{"formula": "Y6C2Te3S", "sg": "C2/m", "xc": "r2SCAN", "ρλ along the worst axis [×10⁻¹⁶ Ω m²]": 79.7}
{"formula": "Zr2CS MAX phase", "sg": "P63/mmc", "xc": "r2SCAN", "Zr RMS displacement per axis at 298 K [Å]": 0.055, "C RMS displacement per axis at 298 K [Å]": 0.065, "S RMS displacement per axis at 298 K [Å]": 0.062}
{"formula": "CaRb4Br6", "sg": "R-3c", "xc": "r²SCAN+rVV10", "G [GPa]": 9.4, "tensile modulus [GPa]": 23.5, "Poisson ratio": 0.26, "calculated density [g/cm^3]": 3.56, "hydrostatic bulk modulus [GPa]": 16.0, "universal anisotropic index": 0.21}
{"formula": "K4Na2Li2TeSe3", "sg": "Fmm2", "xc": "PBEsol", "formation energy [eV/atom]": -1.09}
{"formula": "Ga2RuCa6", "sg": "P-62m", "case": "99Ru Mössbauer parameters", "xc": "r2SCAN", "Ru IS vs. Ru metal [mm/s]": 0.01, "nuclear quadrupole coupling constant of ruthenium [mm/s]": -0.02, "main component V_zz of the EFG tensor at Ru [×10²¹ V/m²]": -0.28, "asymmetry parameter of the electric field gradient at Ru": 0.00}
{"formula": "ZnGa2Se4", "sg": "P-42m", "case": "at 300 K", "xc": "r2SCAN", "κ_lat [W/m-K]": 10, "k_L (no isotope scattering) [W/m-K]": 11, "lattice thermal conductivity κ_L for 100 nm grains [W/m-K]": 5.4, "phonon thermal diffusivity D_ph [mm²/s]": 6.2, "isochoric heat capacity per unit volume [MJ/(m³ K)]": 1.63, "heat-capacity-weighted relative anharmonic linewidth (% of phonon frequency)": 0.65}
{"formula": "antiperovskite Ca3GeN", "xc": "r²SCAN, intrinsic part, bands filled at 300 K", "remark": "without its moments", "r²SCAN intrinsic SHC for a spin current polarized along its flow direction [ħ/e S/cm]": 0, "spin Hall conductivity σ_SH from the r2SCAN meta-GGA [ħ/e S/cm]": 100}
{"formula": "UPdBa2O6", "sg": "C2/m", "xc": "r2SCAN", "computed minimum direct band gap [eV]": 1.40, "computed E_gap with SO coupling [eV]": 1.22}
{"formula": "NiTa2P", "sg": "P21/m", "xc": "r2SCAN", "volume per atom [Å3/atom]": 14.2}
{"formula": "Imma Ca3GeO(100) on I-42d AgAlTe2(101)", "xc": "r²SCAN+rVV10 with HSE06 band edges", "valence-band offset (Ca3GeO minus AgAlTe2) [eV]": 1.47, "conduction-band offset (Ca3GeO minus AgAlTe2) [eV]": 0.115}
{"formula": "Al7S10", "sg": "R32", "xc": "r2SCAN", "VB1–VB2 splitting [eV]": 0.02}
{"formula": "La3N2Br3", "sg": "Cmcm", "xc": "r²SCAN+rVV10", "energy above the convex hull [meV atom⁻¹]": 78, "atomisation energy per atom [eV/atom]": 5.39, "calculated density [g/cm^3]": 5.80}
{"formula": "AlCmO3", "sg": "R-3c", "xc": "r2SCAN", "DOS effective mass m_d* of the conduction band [m_0]": 28, "effective DOS N_c (T = 300 K) [cm^-3]": 3.7e+21, "CB1–CB2 separation within the CBM spin channel [eV]": 0.00, "hole effective mass m_h* [m_0]": 2.1, "effective hole mass for density of states calculations [m_0]": 9.4, "effective density of states for holes at T = 300 K [cm^-3]": 7.2e+20}
{"formula": "As2Se2S", "sg": "C2/m", "case": "N on Se's site, site 4i at 0.27 0 0.33", "xc": "HSE06", "ε(+1/-1) − E_v [eV]": 0.25, "E_c − ε(+1/-1) [eV]": 0.86}
{"formula": "R-3m NaTlO2(10-14) on F-43m InSb(100)", "xc": "r²SCAN+rVV10", "work of separation [J m⁻²]": 0.73, "minimum atom–atom distance between film and substrate [Å]": 2.13, "interface dipole barrier [eV]": -0.64}
{"formula": "1L platinum ditelluride/cobalt(10-10) interface", "xc": "r²SCAN+rVV10", "work per unit area to rigidly separate the interface [J m⁻²]": 1.611, "height of the monolayer above the substrate surface [Å]": 2.126, "contact work function [eV]": 4.801, "E_vac(with sheet) − E_vac(without sheet) [eV]": -0.177}
{"formula": "Sc2AsTe", "sg": "R3m", "xc": "r2SCAN", "Sc 3d contribution to N(E_F) in states per eV per Sc atom": 1.01, "As 4s contribution to N(E_F) in states per eV per As atom": 0.003, "As 4p contribution to N(E_F) in states per eV per As atom": 0.042, "Te 5s contribution to N(E_F) in states per eV per Te atom": 0.003, "Te 5p contribution to N(E_F) in states per eV per Te atom": 0.044}
{"formula": "antimony trisulfide (100) (Pnma)/barium fluoride (111) (Fm-3m) heterojunction", "xc": "r²SCAN+rVV10 with HSE06 band edges", "valence-band offset (Sb2S3 minus BaF2) [eV]": 3.43, "conduction-band offset (Sb2S3 minus BaF2) [eV]": -3.62}
{"formula": "BaScF5", "sg": "C2/c", "case": "holes", "xc": "HSE06+SOC", "remark": "The holes are so heavy that they may hop rather than move in bands, which the calculation assumes", "S (300 K, doping 1e+18 cm⁻³) [μV/K]": 802, "S (300 K, doping 1e+19 cm⁻³) [μV/K]": 604, "S (300 K, doping 1e+20 cm⁻³) [μV/K]": 405, "S (300 K, doping 1e+21 cm⁻³) [μV/K]": 208}
{"formula": "MoAl2O6", "sg": "P42/mnm", "case": "300 K", "xc": "r2SCAN", "third- to second-order force ratio F_3/F_2 in percent at classical thermal displacements": 13, "percent of heat-carrying phonon scattering due to four-phonon processes": 5, "percentage contribution of tunneling to thermal conductivity": 7}
{"formula": "In3Au3CuPd2", "sg": "P-62m", "xc": "r2SCAN", "Re(ε) at 633 nm": -14, "imaginary relative permittivity (2nk) at 633 nm": 8.2}
{"formula": "YLaTe3", "sg": "Cmcm", "case": "Va_Te, at (0, 0.35, 0.56), Wyckoff 8f, defect E_form minimized over allowed chemical potentials", "xc": "r²SCAN+rVV10 with HSE06 band edges", "remark": "further charges may be stable", "defect formation energy with E_F halfway between the VBM and CBM [eV]": 1.11}
{"formula": "C14H12F2N4O4", "sg": "Cc", "xc": "r²SCAN+rVV10 shifted to the HSE06 gap", "n(589 nm) at 6° from c": 1.58, "refractive index nearly perpendicular to (100) at a wavelength of 589 nm": 1.84, "index of refraction along b at a wavelength of 589 nm": 1.84}
{"formula": "Rh6LaSi4", "sg": "P-6m2", "xc": "r2SCAN", "incompressibility [GPa]": 210}